Calculated properties

Formula  Space group  Theory  Remark  Result
Mg5Ag3  Im-3m, no. 229  r2SCAN meta-GGA  -  conventional cell volume (16 atoms) 301.3 Å³; volume per atom 18.83 Å³
zinc(II) chloride  R-3m, no. 166  RPBE+D3+U  -  volume of the conventional unit cell (hexagonal axes) 191.4 Å³; number of atoms in the cell 9
Ni3Si  Pm-3m  DFT (PBEsol)  -  volume of the unit cell 41.64 Å³; number of atoms in the cell 4; volume per atom 10.41 Å³
NdAg3Te3  R-3  r2SCAN+rVV10  -  volume of the unit cell (hexagonal axes, 42 atoms) 1170 Å³
Ti3CoRh2  P4/mmm, no. 123  PET-OMat-S (machine-learned potential)  -  volume of the conventional unit cell 86.31 Å³; number of atoms in the cell 6
lanthanum oxide chloride  P4/nmm, no. 129  PBEsol+U  -  volume of the unit cell 113.5 Å³; number of atoms in the cell 6
UTa4N5  R-3m, no. 166  r2SCAN meta-GGA  -  cell volume (hexagonal axes) 338.1 Å³; number of formula units Z 3
CaIr2Al  R-3m  r2SCAN meta-GGA  -  cell volume V (hexagonal axes) 626.0 Å³; number of formula units Z 9
KH3F4  R-3c, no. 167  DFT-LDA  doubtful: it relaxed to a cell whose proportions differ from the given one's by over 8%  volume of the unit cell (hexagonal axes) 486.4 Å³; number of atoms in the cell 48
cinnabar (HgS)  P3221  vdW-DF-cx  -  unit cell volume 132.4 Å³; number of formula units Z 3; volume per atom 22.06 Å³
CaLaScO4  I4mm  DFT (PBEsol)  -  cell volume V 201.5 Å³; number of atoms in the cell 14; volume per atom 14.39 Å³
ScSeS  P2_1, no. 4  DFT (PBEsol)  -  unit cell volume (6 atoms) 119.7 Å³
B2 YZn  Pm-3m  DFT (PBEsol)  -  unit cell volume (Z = 1) 43.63 Å³
P-aurous bromide  -  PBE+D3  -  volume of the unit cell 217.2 Å³; number of atoms in the cell 8
MoCo3Si8  Cmmm  GFN1-xTB (tight binding)  -  unit cell volume (Z = 2) 360.2 Å³
Li2BiSb  Fm-3m  r2SCAN meta-GGA  -  cell volume (16 atoms) 356.2 Å³; volume per atom 22.26 Å³
silver tantalate  R-3c, no. 167  DFT (PBEsol)  -  conventional cell volume (hexagonal axes) 358.5 Å³; number of formula units Z 6; volume per atom 11.95 Å³
La2SnN  R-3m, no. 166  r2SCAN meta-GGA  -  volume of the conventional unit cell (hexagonal axes, Z = 3) 303.9 Å³
MoMnIrGe  F-43m, no. 216  rSCAN  doubtful  unit cell volume (16 atoms) 224.3 Å³; volume per atom 14.02 Å³
KBa2Cr2F11  I4/mmm, no. 139  r2SCAN+U  -  volume of the unit cell (32 atoms) 527.7 Å³
germanium disulphide  I-42d, no. 122  DFT-LDA  doubtful: it relaxed to a cell whose proportions differ from the given one's by over 8%  cell volume 263.1 Å³; number of formula units Z 4; volume per atom 21.92 Å³
NaLi5Bi2  P3m1, no. 156  DFT (PBEsol)  -  volume of the unit cell 179.3 Å³; number of formula units Z 1
galena (lead monosulfide)  Fm-3m, no. 225  r2SCAN+rVV10  -  unit cell volume (Z = 4) 209.8 Å³
Ba2HgCrO6  P-1, no. 2  r2SCAN meta-GGA  -  cell volume (Z = 2) 367.2 Å³
NaHgH3  Pm-3m, no. 221  r2SCAN meta-GGA  -  volume of the conventional unit cell 61.75 Å³; number of formula units Z 1
SrVAsO6  P312, no. 149  DFT (PBEsol)  -  unit-cell volume 114.5 Å³; number of atoms in the cell 9; volume per atom 12.72 Å³
NiAuIn  F-43m, no. 216  r2SCAN meta-GGA  -  volume of the unit cell (12 atoms) 216.8 Å³; volume per atom 18.07 Å³
IrRhAl2  Fm-3m  r2SCAN meta-GGA  -  unit cell volume (Z = 4) 213.0 Å³; volume per atom 13.31 Å³
Cr2SeCl2  P-3m1, no. 164  r2SCAN+rVV10  -  unit cell volume 101.8 Å³; number of formula units Z 1; volume per atom 20.36 Å³
Sb2Se3  P21/c  PET-OMAD-S+D3(BJ) (machine-learned potential)  doubtful  cell volume 485.3 Å³; number of atoms in the cell 20
zinc blende gallium monoarsenide  F-43m, no. 216  bond-order (force field)  -  unit cell volume 181.7 Å³; number of atoms in the cell 8
In2BAlN4  P3m1, no. 156  DFT (PBEsol)  -  unit cell volume 94.37 Å³; number of atoms in the cell 8